{"compound": "LaCoAsO6", "space_group": "C2", "method": "r²SCAN+U", "energy above hull [meV/atom]": 93, "density [g/cm³]": 5.65}
{"compound": "zinc-blende InP", "space_group": "F-43m", "system": "Se on P's site next to Si on In's site", "method": "r2SCAN", "remark": "at or just beyond a band edge in HSE06", "transition level above valence band (+2/0) [eV]": 1.10}
{"compound": "BiPd2O4", "space_group": "I41/a", "method": "r2SCAN", "formation energy [eV per atom]": -0.86}
{"compound": "KBSe4", "space_group": "C2/c", "method": "r²SCAN+rVV10", "quadrupole coupling size (B) [MHz]": 0.281, "highest NQR line (B) [MHz]": 0.142}
{"compound": "glassy Hf-Al-O-N (cation ratio Hf:Al = 51:49, N/(N+O) = 0.34)", "method": "r²SCAN+rVV10", "remark": "a learned potential made the glass; this method failed its lab check; its conductivities tend to be low", "Allen-Feldman thermal conductivity (100 K) [W/(m K)]": 0.349, "Allen-Feldman thermal conductivity (150 K) [W/(m K)]": 0.508, "Allen-Feldman thermal conductivity (200 K) [W/(m K)]": 0.640, "Allen-Feldman thermal conductivity (250 K) [W/(m K)]": 0.742, "Allen-Feldman thermal conductivity (400 K) [W/(m K)]": 0.919, "Allen-Feldman thermal conductivity (500 K) [W/(m K)]": 0.977}
{"compound": "Ga₂Ni₄ZrY", "space_group": "#187", "method": "r2SCAN", "electrons per atom (filled shells, Y 4d)": 2.1, "band centre from the Fermi level (filled shells, Y 4d) [eV]": -2.33, "electrons per atom (filled shells, Zr 4d)": 3.1, "band centre from the Fermi level (filled shells, Zr 4d) [eV]": -2.54, "electrons per atom (filled shells, Ni 3d)": 8.9, "band centre from the Fermi level (filled shells, Ni 3d) [eV]": -1.99}
{"compound": "CuRu₂La₂", "space_group": "#15", "method": "r2SCAN", "unscreened plasma energy of free electrons [eV]": 2.34, "least unscreened plasma energy over polarisations [eV]": 1.53, "lowest plasmon [eV]": 10.83, "sunlight absorbed by an opaque piece [%]": 41, "daylight through a 10 nm film [%]": 17, "width of hyperbolic range [eV]": 0.00}
{"compound": "ZnSrTeO₅", "space_group": "#15", "method": "r2SCAN", "remark": "elastically unstable", "elastic constant (C11) [GPa]": 139, "elastic constant (C12) [GPa]": 67.9, "elastic constant (C13) [GPa]": 74.5, "elastic constant (C22) [GPa]": 210, "elastic constant (C23) [GPa]": 86.3, "elastic constant (C33) [GPa]": 220}
{"compound": "Mo₂C", "space_group": "#162", "system": "dilute Zr_Mo defect", "method": "r2SCAN", "remark": "with a chemical potential of -0.02 eV for the replaced atom", "heat of solution from its element [eV]": -1.06}
{"compound": "WCrNi", "space_group": "Imma", "system": "+1% biaxial strain in the (010) plane", "method": "PBEsol", "volume [Å³ per atom]": 12.4}
{"compound": "Al₃PAs₂", "space_group": "#44", "method": "r2SCAN", "hole mass (harmonic mean over directions) [m_e]": 0.299}
{"compound": "CrLi₄O₄", "space_group": "#63", "method": "r²SCAN+U", "energy above hull [meV/atom]": 17, "density [g/cm³]": 2.76}